Computed values

compound & space group & method & remark & result \\
\hline
CoPd & P-6m2 & MACE-MPA-0 (machine-learned potential) & - & cell volume 26.89 Å³; number of atoms in the cell 2 \\
BiMgTaO$_{5}$ & Pbca & DFT (r2SCAN) & - & unit-cell volume 819.2 Å³; number of atoms in the cell 64; volume per atom 12.80 Å³ \\
CaCu$_{2}$Al & P6$_{3}$/mmc & DFT (r2SCAN) & - & unit cell volume (Z = 2) 153.7 Å³ \\
CrFe$_{5}$Pd$_{2}$ & I4/mmm & rVV10 & doubtful & volume of the conventional unit cell (16 atoms) 202.9 Å³ \\
silver & Fm-3m & SCC-DFTB (tight binding) & - & volume of the conventional unit cell 77.04 Å³; number of atoms in the cell 4; volume per atom 19.26 Å³ \\
CsKLi2Te2 & P4mm & DFT (LDA) & - & volume of the unit cell (6 atoms) 182.4 Å³ \\
cubic calcium titanate & Pm-3m & vdW-DF-cx & - & unit cell volume (Z = 1) 57.00 Å³; volume per atom 11.40 Å³ \\
chromium germanium carbide MAX phase & P6$_{3}$/mmc & DFT-PBEsol & - & unit cell volume (8 atoms) 86.80 Å³; volume per atom 10.85 Å³ \\